First-principles data

According to r2SCAN meta-GGA, orthorhombic V2Pd2GeSi in Pmc21 (lattice parameters set to Ta2Pd2GeSi values) has a DOS within ~0.4 eV of EF of 0.741 states/eV per atom, a spin polarisation near the Fermi level of 21.77 %, an isotropic shear modulus μ (Hill approximation) of 54.31 GPa, an aggregate Young's modulus Y (VRH) of 138.2 GPa, a max. atomic spin moment ms of 1.750 μB and a polycrystalline Poisson's ratio ν (Hill average) of 0.272. At the WC level, Ta2NbSi2 in P4/mbm shows a DOS within ~0.4 eV of EF of 0.564 states/eV per atom. According to GGA-PBEsol, rhombohedral Hf2V3Rh in R-3m has a DOS within ~0.4 eV of EF of 0.905 states/eV per atom. At the DFT-LDA level, a neutral vacant Sc site (site 2 of 3) in orthorhombic Sc5Sb4Bi in Immm (30 atoms per supercell) shows a DOS within ~0.4 eV of EF of 0.352 states/eV per atom. According to GGA-PBEsol, monoclinic Sr2SnSiGe in Pm has a DOS within ~0.4 eV of EF of 0.398 states/eV per atom, a frequency of the highest optical mode at Γ in the computed cell of 342.9 1/cm and an energy of mixing ΔE_mix (reference states: Sr2SnGe2 and Sr2SnSi2, both in space group Cmmm) of 3.036 meV per atom. At the r2SCAN+D3(BJ)-ATM level, a Se-for-N substitution in rock-salt ZrN (1/27 substitution) shows a DOS within ~0.4 eV of EF of 0.328 states/eV per atom. At the HSE03 level, TiMo3Se8 in P-6m2 shows a DOS within ~0.4 eV of EF of 0.105 states/eV per atom. At the HSE06 hybrid DFT level, neutral Co on the Pt site (next to 4 Co, 1 Cu and 7 Pt) in orthorhombic CoPt3Cu2 in Pmm2 (36 atoms per supercell) shows a DOS within ~0.4 eV of EF of 0.412 states/eV per atom, a spin polarisation near the Fermi level of -11.43 %, a total spin moment per cell of 18.35 μB and a max. atomic spin moment ms of 2.469 μB. According to optB88-vdW, tetragonal Ti2FePt9 in P4/mmm (remark: not the ground state) has a DOS within ~0.4 eV of EF of 0.729 states/eV per atom, a spin polarisation near the Fermi level of -30.88 % and a max. atomic spin moment ms of 3.384 μB. According to TM, orthorhombic NbCu2CoAl2 in Pmma (uniaxial [010] strain of +2%) has a DOS within ~0.4 eV of EF of 0.578 states/eV per atom. According to optPBE-vdW, trigonal Ge2SiC in P3m1 has a DOS within ~0.4 eV of EF of 0.156 states/eV per atom. At the WC level, orthorhombic InSn in Fddd shows a DOS within ~0.4 eV of EF of 0.500 states/eV per atom. At the r2SCAN+SOC level, monoclinic NbWMoSe6 in Cm shows a DOS within ~0.4 eV of EF of 0.346 states/eV per atom. At the GGA-PBEsol level, Cu4MgCd3Bi4 in P-43m shows a DOS within ~0.4 eV of EF of 0.314 states/eV per atom. According to GGA-PBEsol, a Sr-for-Y substitution in rhombohedral CaY2Al9 in R-3m (1/8 substitution) has a DOS within ~0.4 eV of EF of 0.456 states/eV per atom. According to GGA-PBEsol, a P-for-Sb substitution (site 1 of 6) in orthorhombic In4GaAlSb6 in Pmm2 (1/12 substitution) (remark: doubtful) has a DOS within ~0.4 eV of EF of 0.407 states/eV per atom.